Task: estimate the rev-vdW-DF2 result for Ti₂Mo in Cmcm, #63.
Answer: density of states N(E) averaged over approximately EF ± 0.2 eV 1.327 states/eV per atom

Task: estimate the r²SCAN-L result for PdCu₂Te₆ in P3̄1m, #162 (+1% biaxial strain in the (0001) plane).
Answer: density of states N(E) averaged over approximately EF ± 0.2 eV 0.544 states/eV per atom

Task: estimate the GGA-PBEsol result for a (101̄0)-oriented slab of ScZr₈ (about 7 Å thick ({11-20} on the underlying hexagonal axes), with Ta for the outermost Zr).
Answer: density of states N(E) averaged over approximately EF ± 0.2 eV 1.889 states/eV per atom

Q: What does GGA-PBEsol give for Sn₃PbSi₂ in Imm2, #44?
A: The density of states N(E) averaged over approximately EF ± 0.2 eV is 0.085 states/eV per atom, the GH is 25.41 GPa, the Hill Young's modulus EH is 64.99 GPa, the Poisson's ratio (Voigt–Reuss–Hill average) is 0.279, the speed of sound (longitudinal, polycrystalline) is 3.829 km s⁻¹ and the transverse wave speed cT in a polycrystalline solid is 2.121 km s⁻¹.

Task: estimate the r²SCAN result for Zr4BN3 in Pm-3m (at 8 GPa).
Answer: density of states N(E) averaged over approximately EF ± 0.2 eV 0.293 states/eV per atom

Task: estimate the LDA result for VGa in Cmcm.
Answer: density of states N(E) averaged over approximately EF ± 0.2 eV 0.596 states/eV per atom and Fermi-surface average of vF 2.859 10⁵ m/s

Task: estimate the LDA result for Sn2P2TeSe in Imm2.
Answer: density of states N(E) averaged over approximately EF ± 0.2 eV 0.423 states/eV per atom

Q: What does HSEsol give for Sc₂AlSi₂ in Immm, #71?
A: The density of states N(E) averaged over approximately EF ± 0.2 eV is 0.349 states/eV per atom.

Q: What does r²SCAN give for a (1 0 1) slab of EuRu₂As₂ in I4/mmm, #139 (11.6 Å film)?
A: The density of states N(E) averaged over approximately EF ± 0.2 eV is 0.880 states/eV per atom, the degree of spin polarisation around EF is 43.85 % and the maximum site-projected spin moment is 6.483 μB.

Q: What does vdW-DF2 give for VMoSe₃Te in P3m1, #156?
A: The density of states N(E) averaged over approximately EF ± 0.2 eV is 0.317 states/eV per atom, the degree of spin polarisation around EF is -12.90 % and the maximum site-projected spin moment is 1.096 μB.

Q: What does SOGGA11 give for Cu₄MnTe₃Se in Cm, #8?
A: The density of states N(E) averaged over approximately EF ± 0.2 eV is 0.385 states/eV per atom, the degree of spin polarisation around EF is 54.79 % and the maximum site-projected spin moment is 3.320 μB.

Q: What does r²SCAN give for Ag₅Cu₃ in Amm2, #38 (-1.6% uniaxial strain along [010])?
A: The density of states N(E) averaged over approximately EF ± 0.2 eV is 0.259 states/eV per atom and the uniaxial stress σ (positive in tension) is -1.492 GPa.

Q: What does r²SCAN give for Ca₂HfZrSbP₃ in Pm, #6 (at 1 GPa)?
A: The density of states N(E) averaged over approximately EF ± 0.2 eV is 0.141 states/eV per atom.

Task: estimate the HSE result for Lu₃Ru₂Zn₄ in C2/m, #12.
Answer: density of states N(E) averaged over approximately EF ± 0.2 eV 0.365 states/eV per atom

Q: What does r²SCAN+D3(BJ) give for a 2D form of Ti₂PSe₂ (two layers, parallel, Se over P)?
A: The density of states N(E) averaged over approximately EF ± 0.2 eV is 0.389 states/eV per atom and the bilayer binding energy is 0.489 J/m².

Q: What does AM05 give for ScHfFeGe₂ in C2/m, #12?
A: The density of states N(E) averaged over approximately EF ± 0.2 eV is 0.685 states/eV per atom.

Q: What does HSE give for MgPt2In in I4/mmm?
A: The density of states N(E) averaged over approximately EF ± 0.2 eV is 0.197 states/eV per atom, the Fermi-surface average of vF is 12.38 10⁵ m/s, the GH is 65.04 GPa, the Hill Young's modulus EH is 170.9 GPa, the elastic stiffness constant C11 is 215.5 GPa and the elastic stiffness constant C12 is 107.3 GPa.

Task: estimate the v2-sregTM result for WAs₂ in C2/m, #12 (+2.4% biaxial strain in the (010) plane).
Answer: density of states N(E) averaged over approximately EF ± 0.2 eV 0.420 states/eV per atom

Task: estimate the AM05 result for Ti₅MoRu₄ in P4/mmm, #123.
Answer: density of states N(E) averaged over approximately EF ± 0.2 eV 0.545 states/eV per atom

Q: What does GGA-PBEsol give for La₄Hg₃Ga in R3̄m, #166?
A: The density of states N(E) averaged over approximately EF ± 0.2 eV is 1.349 states/eV per atom, the GH is 16.18 GPa, the Hill Young's modulus EH is 44.38 GPa, the elastic stiffness constant C11 is 87.68 GPa, the elastic stiffness constant C12 is 46.15 GPa and the elastic stiffness constant C13 is 38.68 GPa.

Q: What does GGA-PBEsol give for the (110) surface of YGe3 in Cmcm (11.8 Å film)?
A: The density of states N(E) averaged over approximately EF ± 0.2 eV is 0.403 states/eV per atom.

Q: What does HSE give for hcp Mg in P6₃/mmc, #194 (-2.4% uniaxial strain along [11-20])?
A: The density of states N(E) averaged over approximately EF ± 0.2 eV is 0.366 states/eV per atom and the Fermi-surface average of vF is 10.29 10⁵ m/s.

Q: What does vdW-DF-C09 give for Pd5CdAs in P4/mmm?
A: The density of states N(E) averaged over approximately EF ± 0.2 eV is 0.336 states/eV per atom.

Q: What does HSE03 give for a (112̄0) slab of BaSrPdAl in R3m, #160 (4.4 Å film) (remark: doubtful)?
A: The density of states N(E) averaged over approximately EF ± 0.2 eV is 0.743 states/eV per atom.